Calculated properties

[PET-OMat-S (machine-learned potential)] rhombohedral In3Al2As5 [R3m, No. 160]: unit cell volume (hexagonal axes) = 812.4 Å³, number of atoms in the cell = 30
[DFT (r2SCAN)] face-centered cubic Pt: unit cell volume (4 atoms) = 61.29 Å³
[r²SCAN+D4] tetragonal Ge4SbTe5 [I4/m, No. 87]: cell volume V = 541.0 Å³, number of atoms in the cell = 20
[r²SCANh] rhombohedral RbScSe2 [R-3m, No. 166]: unit-cell volume (hexagonal axes, Z = 3) = 330.2 Å³
[vdW-DF3-opt2] ferroelectric orthorhombic ZrO2: volume of the conventional unit cell (12 atoms) = 136.3 Å³, volume per atom = 11.36 Å³
[DFT (PBE)] Sr2TaSnO6 [P4/mmm]: unit cell volume (10 atoms) = 142.9 Å³
[hybrid DFT (HSE06)] ScTa5 [Cmmm]: volume of the conventional unit cell (12 atoms) = 226.0 Å³
[DFT (PBEsol)] Ta2RhCo [Pmmm]: cell volume = 58.24 Å³, number of atoms in the cell = 4, volume per atom = 14.56 Å³
[DFT (r2SCAN)] monoclinic BeMg3S4 [Cm, No. 8]: unit cell volume = 327.0 Å³, number of atoms in the cell = 16
[DFT (PBEsol)] orthorhombic Ca4Mg7Zn [Amm2, No. 38]: unit cell volume = 632.9 Å³, number of atoms in the cell = 24
[non-SCC DFTB+LJ (tight binding)] 4H diamond (C): volume of the conventional unit cell (8 atoms) = 46.50 Å³
[PBEsol+U] monoclinic HfSiO4 [P2_1/c, No. 14]: conventional cell volume (12 atoms) = 119.5 Å³
[vdW-DF-cx] L10 NiPt: volume of the conventional unit cell (Z = 1) = 25.95 Å³
[r²SCAN+rVV10] orthorhombic PtGeTe [Pca2_1, No. 29]: cell volume V (Z = 4) = 247.6 Å³
[DFT (PBEsol)] monoclinic In2GeSiO7 [Cm, No. 8]: cell volume = 274.5 Å³, number of atoms in the cell = 22
[DFT (r2SCAN)] tetragonal BaFeO2 [P4/mmm, No. 123]: unit cell volume = 62.40 Å³, number of formula units Z = 1